Task: estimate the PBEsol+DMFT result for Co2Se3 (space group P2_1/m).
Answer: Sommerfeld coefficient γ 8.560 mJ/(mol K²)

Task: estimate the PBEsol+DMFT result for Co3BSn (space group Pm-3m).
Answer: Sommerfeld coefficient γ 8.725 mJ/(mol K²)

Task: estimate the PBEsol+DMFT result for SrV2O4 (space group Cmcm) (lattice parameters set to CaV2O4 values).
Answer: Sommerfeld coefficient γ 33.096 mJ/(mol K²)

Task: estimate the PBEsol+DMFT result for Ti3V2N4 (space group C2/m).
Answer: Sommerfeld coefficient γ 5.823 mJ/(mol K²)

Q: What does PBEsol+DMFT give for Co4Pd3Pt (space group Cm)?
A: The Sommerfeld coefficient γ is 247.44 mJ/(mol K²).

Task: estimate the PBEsol+DMFT result for CoAg4Cu3 (space group P3m1).
Answer: Sommerfeld coefficient γ 41.064 mJ/(mol K²)

Task: estimate the PBEsol+DMFT result for the (100) surface of SrNi2Si (space group Pmmn) (6.0 Å film).
Answer: Sommerfeld coefficient γ 8.888 mJ/(mol K²)

Q: What does PBEsol+DMFT give for Ti2ScN (space group P6_3/mmc) (lattice parameters set to Zr2ScN values)?
A: The Sommerfeld coefficient γ is 22.188 mJ/(mol K²).